DFT results

Task: estimate the r²SCAN result for a LiTbO$_2$(100) slab (Pnma, no. 62) (outermost layer O, subsurface Tb) (remark: 4f levels left out).
Answer: filled surface states above valence top 0.70 eV, empty surface states below conduction bottom 0.51 eV and tensile surface stress averaged over directions -0.5 N/m